DFT results

* cupric selenide [P3̄m1]: r2SCAN charge-current spin polarization Pj (majority spin positive) 0.00 %, smallest principal plasma frequency 2.50 eV, plasma frequency maximized over polarization directions 3.84 eV, product of bulk resistivity and electron mean free path 17.8 10⁻¹⁶ Ω m², ρλ figure of merit along the optimum axis 14.3 10⁻¹⁶ Ω m², resistivity × electron MFP, worst axis 34.7 10⁻¹⁶ Ω m²